Calculated properties

formula, theory, remark, reciprocal of the relaxed-ion interface capacitance per unit area [m²/F], relaxed-ion equivalent oxide thickness change ΔEOT [Å]
P41212 TeO2(101) on Fm-3m Pd(110), r2SCAN+rVV10, an idealized interface; this method failed its lab check, -0.5, -0.2
orthorhombic SrZrO₃(010)/cubic Ag(100), r2SCAN+rVV10, it rests on a soft mode; an idealized interface; this method failed its lab check, 0.1, 0.0
tetragonal Zr₃GeO₈(101)/WSe₂ monolayer, r2SCAN+rVV10, an idealized interface; this method failed its lab check, 8.0, 2.8